| Crystal | Space group | Case | Method | Result | measured |
|---|---|---|---|---|---|
| PdGeSeS2 | C2/m | N on S's site, site 4i at 0.13 0 0.96, in the growth that favours it most | r2SCAN+rVV10 with HSE06 band edges | formation energy with Fermi level at valence band top (charge 0) 3.26 eV; formation energy with Fermi level at valence band top (charge -1) 4.05 eV | - |
| half-Heusler ZrPdPb | F-43m | at 600 K | r²SCAN | frequency below which heat is carried in 100 nm grains (50%) 61 cm-1; frequency below which heat is carried in 100 nm grains (90%) 133 cm-1 | - |
| Cs₅GeAs₃ | #62 | at 300 K | r2SCAN+rVV10 | lattice thermal conductivity within one 100 nm grain (a) 0.27 W/(m K); lattice thermal conductivity within one 100 nm grain (b) 0.34 W/(m K); lattice thermal conductivity within one 100 nm grain (c) 0.24 W/(m K) | - |
| NbCo2B | P21/c | neutral B vacancy, B-rich | r²SCAN | unrelaxed formation energy 2.48 eV; change of net moment 0.2 μB | - |
| 2H-TaTe2 | P63/mmc | - | r2SCAN+rVV10 | density 8.75 g/cm³; energy above competing phases 24 meV/atom; states at Fermi level 0.15 per eV per atom | TaTe2 (C2/m): density 9.4 g/cm³ |
| Na₄In₃AsS₈ | #166 | - | r²SCAN | computed band gap 1.8 eV | - |
| orthorhombic SrHfO₃ (001) with an orthorhombic Ag₂SO₄ (011) overlayer | - | - | r2SCAN+rVV10 | work of separation 1.39 J/m²; shortest distance across 2.27 Å; interface dipole -0.33 eV | - |
| CaYZn₂ | #225 | - | r²SCAN | plasma frequency 5.03 eV; rms Fermi velocity 6.01 ×10⁵ m/s; resistivity times mean free path 12.3 ×10⁻¹⁶ Ω m² | - |